Simulation summary

At the r²SCAN level, Ir3ScB2 in P6/mmm, #191 shows a mean-field transition temperature TMF of 292 K, an asymptotic Curie temperature of 287 K and a total magnon bandwidth W_mag of 886 meV.
At the r²SCAN level, Bi2RhSc6 in P-62m, #189 shows a mean-field transition temperature TMF of 270 K, an asymptotic Curie temperature of 270 K and a total magnon bandwidth W_mag of 201 meV.
At the r²SCAN level, Y3FeAl3Sn2 in P-62m shows a mean-field transition temperature TMF of 832 K, an asymptotic Curie temperature of -1030 K, a total magnon bandwidth W_mag of 197 meV, a max. magnon speed of 130 km/s and a minimum spin-wave velocity of 12 km/s.
According to r²SCAN, CdKFr2F6 in Fm-3m, #225 has a mean-field transition temperature TMF of 392 K, an asymptotic Curie temperature of 378 K and a total magnon bandwidth W_mag of 2060 meV.
At the r²SCAN level, Ga3Ni4V in P4/mmm, #123 shows a mean-field transition temperature TMF of 214 K and an asymptotic Curie temperature of 214 K.
According to r²SCAN, Fe2SrAsP in I4mm, #107 has a mean-field transition temperature TMF of 553 K, an asymptotic Curie temperature of -1170 K, a total magnon bandwidth W_mag of 367 meV and a max. magnon speed of 110 km/s.
At the r²SCAN level, perovskite-type YRh3B in Pm-3m shows a mean-field transition temperature TMF of 120 K, an asymptotic Curie temperature of 120 K and a total magnon bandwidth W_mag of 485 meV.
According to r²SCAN, La3RhO7 in Cmcm has a mean-field transition temperature TMF of 49 K, an asymptotic Curie temperature of 49 K and a total magnon bandwidth W_mag of 31 meV.
At the r2SCAN+U+rVV10 level, TiRbI3 in P1, #1 shows a mean-field transition temperature TMF of 283 K, an asymptotic Curie temperature of -270 K and a total magnon bandwidth W_mag of 73 meV.